Simulation summary

When CoPt7 [Fm-3m] is calculated with DFT-PBEsol, the spin polarization near the Fermi level is -33.44 %, the GH is 90.04 GPa, the VRH Young's modulus is 243.8 GPa, the second-order elastic constant C11 is 369.1 GPa, the second-order elastic constant C12 is 232.6 GPa and the second-order elastic constant C44 is 108.4 GPa.
We ran DFT-PBEsol on tetragonal MnFe5Cd4 [#123] and found that its spin polarization near the Fermi level is -19.08 %, its maximum atom-resolved spin moment is 2.569 μ_B and its orbital magnetic moment of the most magnetic element is 0.070 μ_B.